Computed values

Within GGA-PBEsol, PtPdTe₄ (space group P-3m1, trigonal) is found to have a lowest zone-center optical phonon frequency (negative if imaginary) of 41.33 1/cm, a ρ_ph(300 K) in the ab plane of 17.59 μΩ cm, a phonon-limited resistivity along the c axis at 300 K of 21.50 μΩ cm, an electron-phonon mass enhancement parameter λ of 0.456 and a mean free path l_e of conduction electrons at 300 K of 8.216 nm. Within r2SCAN with HSE06 band edges, N at the O position in B-tantalum pentoxide (8f site, fractional coordinates 0.11, 0.45, 0.97) is found to have a 300 K emission peak width (FWHM) for capture of a CBM electron by the 0 charge state of 0.65 eV. Sr₃ScAs₃ (space group Pnma, orthorhombic) was studied in r2SCAN+rVV10, where its B/G equals 1.76, its longitudinal sound velocity equals 4.22 km/s, its v_t equals 2.40 km/s, its average sound velocity equals 2.66 km/s, its Debye temperature equals 257 K and its glass limit of κ_lat equals 0.53 W/m·K. NH₄LiZnBr₄ (space group Pna2₁, orthorhombic) was studied in r²SCAN, where its volumetric mass density equals 2.87 g/cc, its E_compound − E_competing phases equals 0 meV per atom and its E_coh equals 2.96 eV/atom. P213 CoSi(110) on P2/c InTaO4(110) was studied in r2SCAN+rVV10 (remark: this method failed a lab check: work of separation), where its work per unit area to separate the interface into two free surfaces equals 1.46 J/m2. C₃H₅BrCuN₃S (space group P2₁/c, monoclinic) was studied in r2SCAN+rVV10 shifted to the HSE06 gap, where its n_b(589 nm) equals 1.81, its refractive index n at 9° from [100] (λ = 589 nm) equals 1.85 and its refractive index approximately perpendicular to (001) at a wavelength of 589 nm equals 2.08. Within LDA, ZrTi2Co3Cu6 (space group Fmmm) is found to have a theoretical VBM–CBM gap of 0.00 eV. Within r²SCAN, Ca₆Au₃Zn (space group P2₁/m, monoclinic) is found to have an unscreened plasma frequency of 2.35 eV, an rms electron group velocity at E_F of 3.15 ×10⁵ m/s, a resistivity–mean free path product (ρλ) of 30.5 ×10⁻¹⁶ Ω m², a ħω_p,min of 1.95 eV, a highest plasma frequency ω_p in any direction of 2.75 eV and a resistivity–mean free path product along the best axis of 24.0 ×10⁻¹⁶ Ω m². Within r²SCAN, Y₅Co₂Te₂ (space group Cmcm, orthorhombic) is found to have a net spin moment of 0.03 μB per atom. Within Boltzmann equation in r2SCAN+rVV10, with S's mass set to 79, Ba3CeS7 (space group Imm2) (temperature: 300, mass of: S, mass: 79.0) is found to have a wave-like tunneling fraction of the lattice thermal conductivity at 300 K from the Boltzmann transport equation in r2SCAN with the mass of one element altered of 6.55 %, a relative weight of four-phonon processes in the scattering of heat-conducting phonons at 300 K after changing the mass of one atomic species (r2SCAN Boltzmann transport) of 6.7 %, a Λ_50 at 300 K (phonon BTE, r2SCAN, mass of one element changed) of 30.3 nm, a BTE-calculated LTC along the a axis at 300 K using r2SCAN with one element assigned a different mass of 2.23 W/m·K, a κ_L along b at 300 K (r2SCAN, phonon BTE, modified mass for one element) of 1.96 W/m·K and a κ_L along c at 300 K (r2SCAN BTE, mass of one atomic species changed) of 1.53 W/m·K. Within r2SCAN+rVV10, La₄Cu₃Sb₈ (space group P-4m2, tetragonal) is found to have an electronic density of states N(E_F) with SO coupling of 0.32 per eV per atom. Within r2SCAN+rVV10, Ce₃TiSb₅ (space group P6₃/mcm, hexagonal) is found to have a μ_0M of 0.14 T and a spin polarisation at the Fermi level of 43 %. Hg₄Ag₅ (space group I4/mmm, tetragonal) was studied in SevenNet-0 (machine-learned potential), where its atomic volume equals 20.4 Å³/atom. Within r²SCAN, Mg₂Ni₃Sn₃ (space group P6₃/mcm, hexagonal) is found to have a mean Bader charge on magnesium atoms of 1.58 e, a mean Bader charge on nickel atoms of -0.98 e and a mean Bader charge on tin atoms of -0.07 e. Within r²SCAN, Pd₂RuTe₂ (space group Ibam, orthorhombic) is found to have a ⟨ε_2^inter⟩ (800–2500 nm) of 31. ordered Ba₀.₅Ca₀.₅Mn₂Sb₂ (space group Pm, monoclinic) (lattice fixed to that of BaCaMn₄Bi₄) was studied in HSE06, where its theoretical VBM–CBM gap equals 0.00 eV. RhPdSi (space group F-43m, cubic) was studied in r²SCAN, where its elastic tensor component C11 equals 370 GPa, its elastic tensor component C12 equals 120 GPa and its elastic tensor component C44 equals 43.8 GPa. AlMo₄S₈ (space group F-43m, cubic) was studied in HSE06, where its ε_∞ equals 9.16, its refraction index equals 3.03, its birefringence Δn equals 0.000, its reflectance in the transparent region below the gap equals 0.253 and its high-frequency polarizability α_∞ equals 40.9 Å³ per formula unit. Within Meep, on r2SCAN, ordered MnGe₀.₂₅Si₀.₇₅ (space group P2₁, monoclinic) is found to have a contrast for dense lines and spaces on the mask of 95.2 % and a mask ΔBF between two pitches of 4.6 nm. Holes in CdAl4P4Se (space group R3m) was studied in HSE06 + spin-orbit coupling, where its 600 K Seebeck coefficient when doped to 1e+18 carriers per cubic centimeter equals 555 uV/K, its 600 K Seebeck coefficient when doped to 1e+19 carriers per cubic centimeter equals 358 uV/K, its 600 K Seebeck coefficient when doped to 1e+20 carriers per cubic centimeter equals 180 uV/K and its 600 K Seebeck coefficient when doped to 1e+21 carriers per cubic centimeter equals 92 uV/K. NaLaSe₂ (space group R-3m, rhombohedral) was studied in HSE06, where its theoretical VBM–CBM gap equals 2.89 eV. MgMnF₆ (space group R-3, rhombohedral) was studied in r2SCAN+U, where its elastic tensor component C11 equals 70.8 GPa, its elastic tensor component C12 equals -15.5 GPa, its elastic tensor component C13 equals 29.0 GPa, its elastic tensor component C33 equals 108 GPa, its elastic tensor component C44 equals 57.1 GPa and its elastic tensor component C14 equals -24.6 GPa. Within HSE06 + spin-orbit coupling, TlMo₃Te₃ (space group P6₃/m, hexagonal) is found to have a thermopower of the undoped material at 300 K assuming DOS-proportional scattering of 23 uV/K, a thermopower of the undoped material at 600 K assuming DOS-proportional scattering of 9 uV/K and a thermopower of the undoped material at 900 K assuming DOS-proportional scattering of 8 uV/K. Within GGA-PBEsol, MoTaNb₂C₂ (space group P3m1, trigonal) is found to have an incompressibility of 255 GPa.